First-principles data

Calculations on ordered Rb0.5Na0.5NbO3 (R3m) with r2SCAN+rVV10 yield an energy of formation of -2.75 eV per atom.

Calculations on Ni2Se (Fm-3m) with DFT-PBE yield an energy of formation of 0.00 eV per atom.

Calculations on PdAu3Tl2Sb2 (Pm) with DFT-PBEsol yield an energy of formation of -0.06 eV per atom.

Calculations on Lu3TaO7 (Amm2) with DFT-r2SCAN yield an energy of formation of -3.62 eV per atom.

With r2SCAN+rVV10, we obtain for Na2ZnSnS4 (I-42m) an energy of formation of -0.95 eV per atom.

Calculations on HoScO2Cl2 (Pmma) with r2SCAN+rVV10 yield an energy of formation of -3.41 eV per atom.

In the lab, GaPO4 (trigonal, P3121) shows a formation enthalpy of -1413 kJ/mol, or -2.441 eV/atom. Calculations on GaPO4 (gallium orthophosphate) (I-4) with DFT-r2SCAN yield an energy of formation of -2.31 eV per atom.

Calculations on NaCuCl2 (I-42d) with DFT-PBE yield an energy of formation of -1.09 eV per atom.

Calculations on Si2As2O (Cmc21) with PBE+D3 (remark: doubtful: it includes the strain energy of another functional's geometry) yield an energy of formation of -0.66 eV per atom.

With r2SCAN+rVV10, we obtain for Sc4C2PI (P-6m2) an energy of formation of -1.03 eV per atom.

Calculations on Cu2BeZn (Fm-3m) with DFT-r2SCAN yield an energy of formation of -0.05 eV per atom.

With DFT-r2SCAN, we obtain for Y2Be3Si9O24 (P6/m) an energy of formation of -3.14 eV per atom.

Calculations on Cs2(HF2)Br (C2/m) with r2SCAN+rVV10 yield an energy of formation of -2.31 eV per atom.

Calculations on Bi4Co3MnO12 (P1) with DFT-r2SCAN yield an energy of formation of -1.34 eV per atom.

In experiments on HfN (Fm-3m), the formation enthalpy is -88.2 kcal/mol (B1, 298 K). Calculations on rock-salt hafnium mononitride (Fm-3m) with r2SCAN+rVV10 yield an energy of formation of -1.97 eV per atom.

Calculations on Rb2SrWO5 (Cmcm) with DFT-r2SCAN yield an energy of formation of -2.45 eV per atom.